Simulation summary

## La2RhIn3 in Pmm2
r²SCAN results
average Bader volume of La: 24.1 Å³
average Bader volume of Rh: 26.2 Å³
average Bader volume of In: 29.1 Å³

## Y3As2 in P-3m1
r²SCAN+rVV10 results
average Bader volume of Y: 22.8 Å³
average Bader volume of As: 34.0 Å³

## YRuSn3 in I4mm
r²SCAN results
average Bader volume of Y: 19.0 Å³
average Bader volume of Ru: 23.6 Å³
average Bader volume of Sn: 26.3 Å³

## C12H11N3O in P2_1
r²SCAN+rVV10 results
average Bader volume of C: 10.7 Å³
average Bader volume of H: 5.7 Å³
average Bader volume of O: 14.8 Å³
average Bader volume of N: 12.8 Å³